We ran optB88-vdW on the (100) surface of Cs2PdHgCl6 (I4/mmm) (14.8 Å film) and found that its VBM depth below vacuum is 6.04 eV.
We ran r2SCAN+rVV10 on the InBiS3(0001) surface (P321) and found that its VBM depth below vacuum is 6.74 eV.
We ran DFT-HSE06 on the silver(I) disulfate(010) surface (P-1) (O termination above O, from the bulk band edges) and found that its VBM depth below vacuum is 8.36 eV.
When the ZrZnMgO4(101) surface (Imma) (half a layer of Mg termination above Zn, from the bulk band edges) is calculated with DFT-r2SCAN, the VBM depth below vacuum is 5.06 eV.
When the ordered SrTe0.2Se0.8(110) surface (I4/m) (SrSe termination above SrSe and SrSe, from the bulk band edges) is calculated with r2SCAN+rVV10, the VBM depth below vacuum is 4.68 eV.
When the CrCs2H4F10(001) surface (P21/c) (half a layer of F termination above H, half a layer of F and Cs, from the bulk band edges) is calculated with r2SCAN+U, the VBM depth below vacuum is 8.17 eV.
When the NiFeO5P(100) surface (Pnma) (O termination above FeO2P, from the bulk band edges) is calculated with DFT-HSE06, the VBM depth below vacuum is 9.21 eV.
When the skutterudite Co2Ge3S3(10-11) surface (Ge2S2 termination above GeS2, from the bulk band edges) is calculated with DFT-r2SCAN, the VBM depth below vacuum is 4.99 eV.